| crystal | space group | functional | quadrupole coupling size (Hf) [MHz] | highest NQR line (Hf) [MHz] | field gradient Vzz (Ga) [×10²¹ V/m²] | field gradient's asymmetry (Ga) | quadrupole coupling size (Ga) [MHz] | highest NQR line (Ga) [MHz] |
|---|---|---|---|---|---|---|---|---|
| Sc2HfGa6 | P6/mmm | r2SCAN | 1218 | 261 | 3.27 | 0.10 | 13.5 | 6.78 |